{"formula": "trigonal Zn7Au2", "sg": "P-3m1", "xc": "DFT-r2SCAN", "reflectance at 450 nm [%]": 73, "reflectance at 550 nm [%]": 74, "reflectance at 633 nm [%]": 74, "reflectance at 650 nm [%]": 74}
{"formula": "tetragonal Ru3Nb2Hf", "sg": "P4/mmm", "xc": "HSEsol", "cell volume per atom [Å3/atom]": 15.6}